DFT results

Formula  Space group  Case  Theory  Result  measured
As2 Ba1  Pc, monoclinic  -  r2SCAN+rVV10  theoretical Eg (direct) 0.56 eV  -
Nb1 O9 Sr3 V2  P2, monoclinic  -  HSE06 hybrid DFT  theoretical Eg (direct) 1.72 eV  -
Al3 Cr1 O6  R3, rhombohedral  -  r2SCAN+U  theoretical Eg (direct) 4.08 eV  -
As3 P1 Sn3  I213, cubic  -  HSE06 hybrid DFT  theoretical Eg (direct) 1.27 eV; calculated density 5.36 g/cm³  -
dolomite CaMg(CO3)2  R-3, rhombohedral  -  r2SCAN meta-GGA  theoretical Eg (direct) 6.25 eV  -
O2 Th1  Fm-3m, cubic  on the r2SCAN structure  B3LYP  theoretical Eg (direct) 6.58 eV  band gap = 5.75 eV
Mg4 N4 Ti1  P-1, triclinic  -  HSE06 hybrid DFT  theoretical Eg (direct) 2.90 eV  -
Ba2ThZr4N8  I4mm  -  HSE06 hybrid DFT  theoretical Eg (direct) 0.41 eV  -
H6 Na2 O6 Zr1  R-3, rhombohedral  -  HSE06 hybrid DFT  theoretical Eg (direct) 6.70 eV; theoretical band gap including spin-orbit coupling 6.63 eV  -
NaPuWO4(SO4)  I-4  -  HSE06 hybrid DFT  theoretical Eg (direct) 3.15 eV  -
FrTlCl2  R-3m  -  HSE06 hybrid DFT  theoretical Eg (direct) 4.52 eV; theoretical band gap including spin-orbit coupling 4.02 eV; theoretical SOC-corrected minimum direct gap 4.33 eV  -
Cd1 Cs1 H5 K2  I4/mcm, tetragonal  -  HSE06 hybrid DFT  theoretical Eg (direct) 3.89 eV; theoretical band gap including spin-orbit coupling 3.85 eV  -